Computed values

Ru$_{2}$Fe$_{4}$TaTi$_{2}$Ge$_{3}$ (I4/mmm, tetragonal); r2SCAN; net spin moment: 0.00 μB/atom
Zn$_{5}$Cu$_{2}$Ni (I4/mmm, tetragonal); r²SCAN+rVV10; net spin moment: 0.00 μB/atom
VZrS$_{4}$ (C2/m, monoclinic); r²SCAN+rVV10; net spin moment: 0.17 μB/atom
Pu$_{3}$AlTl$_{2}$O$_{12}$ (C2/m, monoclinic); r²SCAN+U; net spin moment: 0.00 μB/atom
MnCa$_{2}$SbO$_{6}$ (C2/m, monoclinic), +2.4% shear strain between [001] and [010]; HSE06 (remark: not the ground state); net spin moment: 0.40 μB/atom
PdMnSb$_{6}$ (Pn$\bar{3}$, cubic); r²SCAN+rVV10; net spin moment: 0.00 μB/atom
nickel carbodiimide (P6$_{3}$/mmc, hexagonal); r2SCAN; net spin moment: 0.00 μB/atom
LiLa2OsO6 (P21/c); r2SCAN; net spin moment: 0.00 μB/atom
AuSc$_{5}$ (C2/m, monoclinic); r2SCAN; net spin moment: 0.30 μB/atom
TaFeCa$_{2}$O$_{6}$ (P2$_{1}$/m, monoclinic); r2SCAN; net spin moment: 0.00 μB/atom
ZrRhCoAl (F-43m); rev-vdW-DF2 (remark: not the ground state); net spin moment: 0.21 μB/atom
iron cordierite Al$_{4}$Fe$_{2}$Si$_{5}$O$_{18}$; r²SCAN+U; net spin moment: 0.00 μB/atom
Sc$_{2}$ZnO$_{4}$ (Pnma, orthorhombic); r2SCAN; net spin moment: 0.00 μB/atom
copper aluminate spinel, at 6 GPa; PBEsol; net spin moment: 0.14 μB/atom
NpNi$_{2}$Ba$_{3}$O$_{9}$ (P$\bar{3}$m1, trigonal); r²SCAN+U; net spin moment: 0.20 μB/atom
CoCaC$_{2}$ (Cc, monoclinic); r2SCAN; net spin moment: 0.25 μB/atom